{"compound": "spinel ZnCr2S4", "method": "PBE+D3", "remark": "D3 may have made this false", "spin moment of Cr [μB]": 2.60}